Li3 Mn1 O6 Pt1 in C2 by r2SCAN -> E_hull 82 meV per atom, energy of cohesion 4.44 eV atom⁻¹, ρ 5.74 g cm⁻³, SOC-corrected formation energy -1.659 eV atom⁻¹